HfS (hafnium monosulfide) (I41md)
functional: Boltzmann transport at a constant relaxation time (r2SCAN's bands fitted to HSE06's, with spin-orbit coupling)
p-type Fermi surface complexity factor Nv*K* at 10²⁰ cm⁻³ and 300 K: 2.3